{"compound": "RbInSe", "space_group": "No. 63", "system": "+2% axial strain in the [010] direction", "method": "r2SCAN", "lattice constant a [Å]": 4.102, "lattice constant b [Å]": 18.73, "lattice constant c [Å]": 5.355, "density [g/cm³]": 4.509, "mean distance to the nearest neighbour [Å]": 3.003, "shortest distance from Rb to its first shell of neighbours [Å]": 3.464}
{"compound": "Ti8Ru7Al15", "space_group": "Imm2", "system": "no spin", "method": "r2SCAN", "energy of formation [eV per atom]": -0.7}
{"compound": "Cs2TcI5Cl", "space_group": "I4mm", "method": "r2SCAN+rVV10", "electron density of states mass [m_e]": 3.8, "effective density of conduction states at 300 K [per cm³]": 1.8e+20, "distance to the next conduction band of its spin [eV]": 0.02, "hole mass [m_e]": 0.91, "hole density of states mass [m_e]": 1.8, "effective density of valence states at 300 K [per cm³]": 6.3e+19}
{"compound": "Lu2O3 (lutetium(III) oxide)", "space_group": "No. 63", "method": "HSE06", "onset of strong absorption (10 per μm) [eV]": 5.361, "reflectance at 589 nm [%]": 11.65, "refractive index at 589 nm": 2.037, "extinction coefficient at 589 nm": 0.000, "refractive index at 193 nm": 2.427, "extinction coefficient at 193 nm": 0.260, "lab value": "Lu2O3 (C, Ia-3): refractive index 1.927 (at 589 nm)"}